- MoW₂Te₂S₄ (P3m1, No. 156): r2SCAN+rVV10 shifted to the HSE06 gap refractive index for 589 nm light polarised normal to the c axis 4.76, index of refraction along c at a wavelength of 589 nm 3.36
- ZnCa₂N₂ (C2/m, No. 12): GGA-PBEsol (remark: without LO-TO splitting) ω_max(Γ) 591 1/cm
- TiPt7 (P-6m2): MS-B86bl D(E) averaged from about 0.2 eV below to about 0.2 eV above E_F 1.145 states/eV per atom
- CuNa₂O₂ (Immm, No. 71): r2SCAN+U shear modulus 26 GPa, elastic modulus (E) 70 GPa
- dolomite-type BaSnB₂O₆, at 300 K: r²SCAN median group velocity of heat-carrying phonons along the direction of lowest thermal conductivity 1.7 km s⁻¹, κ-weighted median phonon lifetime for transport along the least conductive direction 11 ps
- AgCu₂Gd₃O₆ (C2/m, No. 12): HSE bulk modulus B_0 116 GPa
- Ti₅CN₄ (I4/m, No. 87), spin-orbit: if heavy: anisotropic Eliashberg theory in r2SCAN anisotropic Eliashberg Tc with the r2SCAN functional (incl. SOC correction, if any) 6.6 K
- AuCs₃O₂ (P2₁/c, No. 14): r2SCAN+rVV10 minimum Au–O interatomic distance 2.00 Å, minimum Cs–O interatomic distance 2.76 Å